Simulation summary

Rb2RuClBr5 (I4mm) by PBEsol -> unit cell volume 535.8 Å³, number of formula units Z 2
CsTe3V3 (#2) by r2SCAN+rVV10 -> unit cell volume 404.2 Å³, number of atoms in the cell 14
Au2CuSn (#99) by MS2 -> unit cell volume (4 atoms) 68.32 Å³
AlNSr (#129) by HSE06 -> unit cell volume 112.1 Å³, number of formula units Z 2
Bi3GaTe6 (#14) by r²SCAN -> unit cell volume 2902 Å³, number of formula units Z 8, volume per atom 36.27 Å³
AsO8VY2 (#119) by r²SCAN -> unit cell volume (Z = 2) 317.0 Å³
BGa4NP4 (#160) by PBEsol -> unit cell volume (hexagonal axes, 30 atoms) 495.5 Å³
TaNb2Se3 (R32) by r²SCAN -> unit cell volume (hexagonal axes) 319.4 Å³, number of atoms in the cell 18, volume per atom 17.74 Å³
Rh6VO4(PO4)5 (Amm2) by r²SCAN -> unit cell volume (Z = 2) 782.6 Å³
O5Sr2W (#5) by r²SCAN -> unit cell volume (Z = 2) 278.7 Å³, volume per atom 17.42 Å³
CGeSi (#119) by PBEsol -> unit cell volume 165.6 Å³, number of formula units Z 4
CoNiSb4V2 (#164) by r²SCAN -> unit cell volume (Z = 1) 145.6 Å³, volume per atom 18.20 Å³
rock-salt lead telluride by PBEsol -> unit cell volume 267.5 Å³, number of atoms in the cell 8
Ti6InSn (Pm-3) by PBEsol -> unit cell volume 138.8 Å³, number of formula units Z 1, volume per atom 17.35 Å³
PmTaO4 (C2/c) by r²SCAN -> unit cell volume (Z = 4) 313.4 Å³, volume per atom 13.06 Å³
La9In3C2 (P-3m1) by r²SCAN -> unit cell volume 421.1 Å³, number of atoms in the cell 14
C3Ca3Te (#187) by r2SCAN+rVV10 -> unit cell volume 141.5 Å³, number of formula units Z 1, volume per atom 20.22 Å³
zircon-type gadolinium chromate(V) by r2SCAN+U -> unit cell volume 326.4 Å³, number of atoms in the cell 24
ordered LaP0.5As0.5 (#227) by PBEsol -> unit cell volume 1765 Å³, number of atoms in the cell 64
InN4Sc3 (#13) by PET-OMAD-S (machine-learned potential) -> unit cell volume 183.7 Å³, number of formula units Z 2
Mg5O8V3 (#5) by r2SCAN+U -> unit cell volume 307.2 Å³, number of atoms in the cell 32, volume per atom 9.600 Å³
Ga2GeNa2S6 (#43) by r2SCAN+rVV10 -> unit cell volume 2039 Å³, number of atoms in the cell 88
InSi23 (#223) by r²SCAN -> unit cell volume (Z = 2) 1064 Å³, volume per atom 22.17 Å³
Cd2InP (#63) by PBE -> unit cell volume 418.3 Å³, number of formula units Z 4